Simulation summary

formula, symmetry, method, result
Hf2TaTiO8, Pmm2, GGA-PBEsol, cell volume (12 atoms) 125.9 Å³; volume per atom 10.49 Å³
AlInN2, Pmc2_1, PET-OMAD-S (machine-learned potential), cell volume 102.2 Å³; number of formula units Z 2; volume per atom 12.78 Å³
Ti4MoGeSi2, Cmmm, GGA-PBEsol, cell volume 468.2 Å³; number of atoms in the cell 32; volume per atom 14.63 Å³
YRhZn4, F-43m, SOGGA, unit cell volume 359.3 Å³; number of atoms in the cell 24; volume per atom 14.97 Å³
VNbCN, P3m1, PET-OMAD-S (machine-learned potential), cell volume V 39.37 Å³; number of formula units Z 1; volume per atom 9.842 Å³
K2CaBeF6, Fm-3m, GGA-PBE, unit-cell volume 537.6 Å³; number of formula units Z 4
La4IrTe3, Cmmm, r²SCAN+rVV10, unit-cell volume (Z = 2) 519.4 Å³
iron(III) selenide, Pmmn, GGA-PBE, cell volume V (Z = 2) 253.1 Å³
Ba2Sr2Au4AsP3, C2, HSE, volume of the conventional unit cell 599.8 Å³; number of formula units Z 2
zinc-blende ZnS, F-43m, LDA+U, unit-cell volume (8 atoms) 142.1 Å³; volume per atom 17.76 Å³
MgPtPdAl, F-43m, HSE, unit cell volume (Z = 4) 237.4 Å³; volume per atom 14.83 Å³
LiCu3Re6Te3S8, R-3c, r²SCAN, "unit cell volume (hexagonal axes, 126 atoms) 2850 Å³; volume per atom 22.62 Å³"